DFT results

| formula | space group | theory | result |
|---|---|---|---|
| Ta<sub>3</sub>N<sub>2</sub> | P-31m, no. 162 | DFT-r2SCAN | E<sub>form</sub> -1.09 eV per atom |
| Pu<sub>2</sub>PaTl<sub>3</sub>S<sub>6</sub> | C2/m, no. 12 | r2SCAN+rVV10 | density of states at the Fermi energy 0.64 per eV per atom |